Calculated properties

According to r2SCAN+rVV10, CuTiO2(TeO3) (P2_1/c, No. 14) has a conventional cell volume of 377.0 Å³, a number of formula units Z of 4 and a volume per atom of 11.78 Å³.

According to SCAN+rVV10, Hf2ZrCN2 (P3m1, No. 156) has a conventional cell volume of 71.35 Å³ and a number of formula units Z of 1.

At the rVV10 level, Cd2AsPSe6 (R3, No. 146) shows a conventional cell volume (hexagonal axes) of 781.4 Å³ and a number of formula units Z of 3.

According to r²SCAN, Ca2Ru3O8 (C2/m, No. 12) has a conventional cell volume (26 atoms) of 332.5 Å³.

According to r²SCAN, HfTiO4 (I41/a) has a conventional cell volume (24 atoms) of 254.7 Å³ and a volume per atom of 10.61 Å³.

At the r²SCAN level, Ag3AuCu2Ga4 (Amm2, No. 38) shows a conventional cell volume of 317.1 Å³ and a number of atoms in the cell of 20.

At the MACE-MPA-0 (machine-learned potential) level, LaYO3 (P3m1, No. 156) shows a conventional cell volume of 76.42 Å³, a number of atoms in the cell of 5 and a volume per atom of 15.28 Å³.

According to r²SCAN, MnHf2N4 (Fd-3m, No. 227) has a conventional cell volume (56 atoms) of 683.2 Å³ and a volume per atom of 12.20 Å³.

At the PBEsol level, BaGe (Cmcm) shows a conventional cell volume of 253.8 Å³ and a number of formula units Z of 4.

At the Tersoff (force field) level, 21R-SiC (R3m) shows a conventional cell volume (hexagonal axes, 42 atoms) of 411.5 Å³.

At the r2SCAN+U level, Na5Fe3O8 (P-1, No. 2) shows a conventional cell volume (16 atoms) of 173.1 Å³.

According to r²SCAN, KInSiF6 (P312, No. 149) has a conventional cell volume of 157.4 Å³ and a number of atoms in the cell of 9.

According to SevenNet-0 (machine-learned potential), Y8Se3 (R-3m, No. 166) has a conventional cell volume (hexagonal axes) of 945.0 Å³, a number of formula units Z of 3 and a volume per atom of 28.64 Å³.

According to r2SCAN+rVV10, C14H10S5 (P-1, No. 2) has a conventional cell volume (Z = 2) of 677.4 Å³.

According to r²SCAN, LaScPt2Cu (I-4m2, No. 119) has a conventional cell volume (Z = 2) of 202.7 Å³.

At the PBEsol level, Fe2CoMn (P2/m, No. 10) shows a conventional cell volume (Z = 1) of 43.15 Å³.

According to r²SCAN, CaBi2Pb (P4/mmm, No. 123) has a conventional cell volume of 122.8 Å³ and a number of formula units Z of 1.

At the PET-OMat-S (machine-learned potential) level, VNiGa2 (P4/mmm, No. 123) shows a conventional cell volume of 52.94 Å³, a number of atoms in the cell of 4 and a volume per atom of 13.24 Å³.

According to r²SCAN, Mg3Au2In (Pmc2_1, No. 26) has a conventional cell volume (12 atoms) of 235.0 Å³.

According to r²SCAN, Ba2Pd3Sn5 (Ibam, No. 72) has a conventional cell volume of 1022 Å³ and a number of formula units Z of 4.

At the MEAM (force field) level, MnFeNi2 (Pmmm, No. 47) shows a conventional cell volume (Z = 1) of 46.40 Å³.

According to LDA, MgPdGa (I4mm, No. 107) has a conventional cell volume of 91.18 Å³ and a number of atoms in the cell of 6.

According to PBEsol, Ti2SiO (R3m, No. 160) has a conventional cell volume (hexagonal axes, Z = 3) of 143.8 Å³.

According to r²SCAN, Ca3Au4 (R-3, No. 148) has a conventional cell volume (hexagonal axes) of 974.0 Å³ and a number of atoms in the cell of 42.